With r2SCAN meta-GGA, we obtain for InHf₂(PO₄)₃ in R-3c (evaluated at temperature T = 300 K) a phonon frequency below which 50% of the heat is carried for a grain size of 100 nm of 100 cm-1 and a phonon frequency below which 90% of the heat is carried for a grain size of 100 nm of 330 cm-1.